DFT results

[r²SCAN] Nd2CuRuO6 [P21/c]: current spin polarization along the optimal direction = 0.00 %, maximal altermagnetic spin-splitting energy = 0.00 eV, average AM spin splitting = 0.000 eV, stabilization energy of the best altermagnetic state over the best non-altermagnetic state = -27.3 meV per magnetic atom
[r2SCAN+U+rVV10] molybdenum tribromide [R3̄c] (remark: not an altermagnet): current spin polarization along the optimal direction = 0.00 %, maximal altermagnetic spin-splitting energy = 0.00 eV, average AM spin splitting = 0.000 eV
[r2SCAN+U] NiMoO₃ [R3c] (remark: not an altermagnet): current spin polarization along the optimal direction = 0.00 %, maximal altermagnetic spin-splitting energy = 0.00 eV, average AM spin splitting = 0.000 eV